Within DD-RSH-CAM, a Cu vacancy in GaMg2CuS4 (I-42m, tetragonal) (remark: further charges may be stable) is found to have an E(0/−) - E_VBM of 1.87 eV and an E_CBM - E(0/−) of 2.09 eV. Within HSE06+SOC, InGaAs (In content 81.25%)/In0.1875Al0.125Ga0.6875Sb, coherently strained to (110)-oriented InAs is found to have an electron barrier from In0.8125Ga0.1875As into In0.1875Al0.125Ga0.6875Sb of 1.064 eV, a hole barrier from In0.8125Ga0.1875As into In0.1875Al0.125Ga0.6875Sb of -0.630 eV, a calculated band gap of In0.8125Ga0.1875As of 0.213 eV and a calculated band gap of In0.1875Al0.125Ga0.6875Sb of 0.647 eV. SnCdPb2Te4 (R3m, rhombohedral) (+2% uniaxial strain along [0001], other dimensions held) was studied in DFT (r2SCAN), where its lowest zone-centre optic mode frequency (negative when imaginary) equals 25.87 cm-1. Within DD-r2SCANH with spin-orbit coupling, alpha-Zn2V2O7 (C2/c) is found to have an energy by which the lowest direct gap exceeds the band gap with the DD-r2SCANH functional of 0.11 eV. Within CCSD(T) embedded in RPA+, migration of the Ga interstitial in β-Si3N4 (q = +1) (remark: In this method r2SCAN's two structures are level within 0.03 eV, so they probably aren't its own minimum and saddle, and its own barrier may be higher; this method missed its lab check) is found to have an energy barrier to migration along [0 0 1] of 0.04 eV. Ir4MgSr2Sb3 (P-4m2, tetragonal) was studied in DFT (r2SCAN), where its volume equals 21.4 Å3/atom. Within DFT (r2SCAN), Bi2Pd5Ba (Immm, orthorhombic) is found to have a volume of 22.0 Å3/atom. Lu2C3N6 (P6/mmm, hexagonal) was studied in DFT (r2SCAN), where its modulus of rigidity (G) equals 22 GPa and its tensile modulus equals 62 GPa.